First-principles data

TaVPd in P4/nmm was studied in r²SCAN, where its reflectance dip wavelength equals 410 nm and its reflectivity at the bottom of the spectral dip equals 49 %. CuAu₆Zn₂ in C2/m was studied in r²SCAN, where its E_form equals -0.1 eV per atom. Y10Sb3Te3 in P-62m was studied in r²SCAN+rVV10, where its DOS at the Fermi level equals 0.47 per eV per atom. MgIrSi2 in Cmcm was studied in r²SCAN, where its imaginary part of the dielectric constant due to interband transitions at 0.5 eV equals 22, its imaginary part of the dielectric constant due to interband transitions at 0.75 eV equals 28, its imaginary part of the dielectric constant due to interband transitions at 1 eV equals 21, its imaginary part of the dielectric constant due to interband transitions at 1.25 eV equals 14, its imaginary part of the dielectric constant due to interband transitions at 1.5 eV equals 11 and its imaginary part of the dielectric constant due to interband transitions at 2 eV equals 11.